DFT results

[r²SCAN] CoPtCu (#44): lowest optical phonon at the zone centre (negative if imaginary) = -135.0 cm⁻¹
[HSE06+D3] zinc-blende GeSi (F-43m): net magnetic moment = 0.00 μB/atom